Computed values

compound & space group & experiment & functional & result \\
\hline
TlAcS2 & R-3m & - & r²SCAN+rVV10 & E_above_hull 44 meV per atom; cohesive energy of the solid 4.81 eV atom⁻¹; calculated density 6.68 g/cm³; formation energy per atom including spin-orbit coupling -1.680 eV atom⁻¹ \\
Ca3MnO4 & Cmmm & - & r²SCAN+U & E_above_hull 23 meV per atom; calculated density 3.81 g/cm³ \\
SrCd2Cl6 & P-31m & - & r²SCAN+rVV10 & E_above_hull 26 meV per atom; cohesive energy of the solid 3.29 eV atom⁻¹; calculated density 3.59 g/cm³ \\
KNiAsO4·H2O & Pmn21 & - & r²SCAN+U & E_above_hull 3 meV per atom; calculated density 3.68 g/cm³ \\
Cs2IF & P4/nmm & - & r²SCAN+rVV10 & E_above_hull 13 meV per atom; cohesive energy of the solid 3.32 eV atom⁻¹; calculated density 4.22 g/cm³; formation energy per atom including spin-orbit coupling -2.342 eV atom⁻¹ \\
CsK2FeCl5 & I4/mcm & - & r²SCAN+U+rVV10 & E_above_hull 21 meV per atom; calculated density 2.85 g/cm³ \\
Rb2TaI2Br4 & Fmmm & - & r²SCAN+rVV10 & E_above_hull 3 meV per atom; cohesive energy of the solid 3.45 eV atom⁻¹; calculated density 4.85 g/cm³; formation energy per atom including spin-orbit coupling -1.351 eV atom⁻¹ \\
KBrO3 & R3m & density = 3.24 g/cm³ & DFT-r2SCAN & E_above_hull 145 meV per atom; cohesive energy of the solid 2.81 eV atom⁻¹; calculated density 3.28 g/cm³ \\
α-zinc(II) chloride & - & density = 2.91 g/cm³ (α); ZnCl2 (phase not stated): cohesive energy = 789.14 kJ/mol (standard enthalpy of atomisation at 298 K) & r²SCAN+rVV10 & E_above_hull 0.0 meV per atom; cohesive energy of the solid 2.86 eV atom⁻¹; calculated density 3.14 g/cm³ \\
C4H18Cl4CoN8O4 & P21/c & - & r²SCAN+rVV10 & E_above_hull 44 meV per atom; cohesive energy of the solid 4.07 eV atom⁻¹; calculated density 1.91 g/cm³ \\
ZnBrCl & Cmc21 & - & r²SCAN+rVV10 & E_above_hull 3 meV per atom; cohesive energy of the solid 2.71 eV atom⁻¹; calculated density 3.71 g/cm³ \\
Hg2ZnS3 & P3m1 & - & DFT-r2SCAN & E_above_hull 55 meV per atom; cohesive energy of the solid 2.31 eV atom⁻¹; calculated density 6.56 g/cm³; formation energy per atom including spin-orbit coupling -0.444 eV atom⁻¹ \\